formula & space group & case & functional & remark & hole mass (harmonic mean over directions) [m_e] \\
\hline
Sn$_3$ZrSe$_8$ & P-3m1 & two-dimensional crystal, 2 layers & PBE+D3(BJ) & doubtful: the gap is so narrow that the bands may be inverted & 0.519 \\